compound	space group	functional	remark	magnetic moment [μB per formula unit]
UAsS	No. 139	DFT-HSE06	-	2.70
TlCrS2	No. 160	DFT-r2SCAN	-	2.92
Ge2MoO6	No. 60	r2SCAN+U	-	0.00
Sr3Pt4Cd7	C2/m	DFT-r2SCAN	-	0.00
Fe3Pb	No. 194	DFT-r2SCAN	another spin order may be lower	8.29
Rb2MnFeC6N6	No. 225	mBEEF	another spin order may be lower	5.00
Mg4GeS5	No. 79	DFT-r2SCAN	-	0.00
Sc3NbCo4	P4/mmm	BEEF-vdW	another spin order may be lower	2.35
FeCo	No. 38	DFT-r2SCAN	doubtful: it relaxed to a cell whose proportions differ from the given one's by over 8%	4.61
Na4Co7O16	No. 4	PBEsol+SOC	another spin order may be lower	10.99
perovskite gadolinium scandate	-	DFT-PBEsol	other calculations of this phase find no net moment	7.0
BaAg2SiS4	No. 23	DFT-r2SCAN	-	0.00
Ni2ScNbO6	No. 146	r2SCAN+U	-	0.00
NbReSi	No. 46	DFT-r2SCAN	-	0.00
Ba2IrPtSi2	No. 4	DFT-r2SCAN	-	0.00
bismuth oxide	No. 227	r2SCAN+rVV10	-	0.00
CrVO4-type titanium orthosilicate	-	DFT-HSE06	-	0.00
YAg6F12	No. 148	DFT-r2SCAN	-	3.00
AgAu4I5	C2221	HSEsol	-	0.00
ZrTi5N4	No. 12	revTPSS	-	0.00
CoSiF8	C2/m	r2SCAN+U	-	0.00
HfMoTi2O8	Cmm2	DFT-HSE06	another spin order may be lower	2.00
CsRbNpF6	No. 163	DFT-r2SCAN	-	0.00
ScCo2Al	No. 225	DFT-r2SCAN	the magnetic order is undecided	0.00
Zr6Ta2Ir5Ag3Sn6Ge2	No. 217	HSEsol	-	0.00
CaTiSiF2	No. 156	DFT-r2SCAN	-	0.00
PbCd3Si2O9	No. 14	DFT-r2SCAN	-	0.00
β-boron oxide	-	DFT-r2SCAN	-	0.00
MnFeO2	P4/mmm	rVV10	other calculations of this phase find no net moment	6.81
LaSiO3F	P-62c	DFT-r2SCAN	-	0.00
ZrTa3P4	P-6m2	DFT-r2SCAN	-	0.00
Na2TlInS4	No. 10	DFT-r2SCAN	-	0.00